Simulation summary

At the r2SCAN meta-GGA level, Mo₂MgSi₂ (P4/mbm) shows a magnetic moment per formula unit of 0.00 μB. According to r2SCAN meta-GGA, Co₅LaP₃ (Cmcm) has a magnetic moment per formula unit of 3.22 μB.